Calculated properties

According to AM05, FeTl3 (space group P42/mnm, no. 136) has an electronic density of states near the Fermi level (within about 0.4 eV) of 0.611 states/eV per atom, a near-EF spin polarization of -10.22 % and a largest atomic spin magnetic moment of 2.483 Bohr magnetons.

At the r2SCAN level, CaIr2Al2 (space group P4/mbm, no. 127) shows a Ca 3d partial density of states at the Fermi level per eV per Ca atom of 0.15, an Ir 5d partial density of states at the Fermi level per eV per Ir atom of 0.29 and an Al 3p partial density of states at the Fermi level per eV per Al atom of 0.20.

According to optB86b-vdW+SOC, γ′-Ni4N has a total magnetic moment per atom of 0.26 μ_B/atom.

At the r²SCAN+SOC level, Sr2IrTaO6 (space group C2/m) shows a spin splitting of the valence band of 0.00 meV, a valence-band spin-splitting strength αv of 0.00 eV Å, a magnitude of the conduction-band spin splitting of 0.00 meV and a conduction-band spin-splitting constant α of 0.00 eV Å.